Task: estimate the r2SCAN + SOC result for hole-type charge carriers in cubic thorium oxide (ThO2) (Fm-3m, #225).
Answer: S (600 K, doping 1e+18 cm⁻³) 850 μV K⁻¹, S (600 K, doping 1e+19 cm⁻³) 651 μV K⁻¹, S (600 K, doping 1e+20 cm⁻³) 454 μV K⁻¹ and S (600 K, doping 1e+21 cm⁻³) 260 μV K⁻¹

Task: estimate the r2SCAN + SOC result for free carriers (electrons) in pyrargyrite (silver orthothioantimonite) (R3c, #161) (remark: The undoped crystal's own electrons and holes change the coefficient by 10 μV/K or more up to 10¹⁸ per cm³ at 900 K, and the second set's often at heavier doping and lower temperature too. Those values hang on the gap, and on giving electrons and holes the same relaxation time. r2SCAN usually makes a gap too narrow. HSE06 gives these bands a gap of 1.64 eV).
Answer: S (600 K, doping 1e+18 cm⁻³) -606 μV K⁻¹, S (600 K, doping 1e+19 cm⁻³) -410 μV K⁻¹, S (600 K, doping 1e+20 cm⁻³) -224 μV K⁻¹ and S (600 K, doping 1e+21 cm⁻³) -80 μV K⁻¹

Task: estimate the HSE06 + SOC result for free carriers (electrons) in monoclinic AgCdGaTe3 (Cm, #8).
Answer: S (600 K, doping 1e+18 cm⁻³) -312 μV K⁻¹, S (600 K, doping 1e+19 cm⁻³) -162 μV K⁻¹ and S (600 K, doping 1e+20 cm⁻³) -114 μV K⁻¹

Q: What does r2SCAN + SOC give for free carriers (electrons) in orthorhombic MgN4Sr2W (Pmmn, #59)?
A: The S (600 K, doping 1e+18 cm⁻³) is -628 μV K⁻¹, the S (600 K, doping 1e+19 cm⁻³) is -430 μV K⁻¹, the S (600 K, doping 1e+20 cm⁻³) is -234 μV K⁻¹ and the S (600 K, doping 1e+21 cm⁻³) is -70 μV K⁻¹.

Task: estimate the r2SCAN + SOC result for hole-type charge carriers in hexagonal BIn2O12P3 (P63/m, #176) (remark: The holes are so heavy that they may hop rather than move in bands, which the calculation assumes).
Answer: S (600 K, doping 1e+18 cm⁻³) 842 μV K⁻¹, S (600 K, doping 1e+19 cm⁻³) 644 μV K⁻¹, S (600 K, doping 1e+20 cm⁻³) 446 μV K⁻¹ and S (600 K, doping 1e+21 cm⁻³) 249 μV K⁻¹

Q: What does r2SCAN + SOC give for hole-type charge carriers in monoclinic HfMgN4Sc2 (P2/m, #10) (remark: The undoped crystal's own electrons and holes change the coefficient by 10 μV/K or more up to 10¹⁸ per cm³ at 300 K, up to 10²⁰ at 600 K and up to 10²⁰ at 900 K, and the second set's often at heavier doping and lower temperature too. Those values, of which some even have their sign reversed, hang on the gap, and on giving electrons and holes the same relaxation time. r2SCAN usually makes a gap too narrow. HSE06 gives these bands a gap of 0.72 eV)?
A: The S (600 K, doping 1e+18 cm⁻³) is -89 μV K⁻¹, the S (600 K, doping 1e+19 cm⁻³) is 39 μV K⁻¹, the S (600 K, doping 1e+20 cm⁻³) is 218 μV K⁻¹ and the S (600 K, doping 1e+21 cm⁻³) is 91 μV K⁻¹.

Q: What does HSE06 + SOC give for electrons in RuBr3 (Pmmn)?
A: The S (600 K, doping 1e+18 cm⁻³) is -699 μV K⁻¹, the S (600 K, doping 1e+19 cm⁻³) is -501 μV K⁻¹, the S (600 K, doping 1e+20 cm⁻³) is -302 μV K⁻¹ and the S (600 K, doping 1e+21 cm⁻³) is -110 μV K⁻¹.

Task: estimate the r2SCAN + SOC result for electrons in Sc2Rh5GaB2 (P4/mbm) (remark: The undoped crystal's own electrons and holes change the coefficient by 10 μV/K or more up to 10²¹ per cm³ at 300 K, up to 10²¹ at 600 K and up to 10²¹ at 900 K, and the second set's often at heavier doping and lower temperature too. Those values, of which some even have their sign reversed, hang on the overlap, and on giving electrons and holes the same relaxation time. r2SCAN can close a real gap. HSE06 gives these bands no gap).
Answer: S (600 K, doping 1e+18 cm⁻³) 36 μV K⁻¹, S (600 K, doping 1e+19 cm⁻³) 36 μV K⁻¹, S (600 K, doping 1e+20 cm⁻³) 36 μV K⁻¹ and S (600 K, doping 1e+21 cm⁻³) 37 μV K⁻¹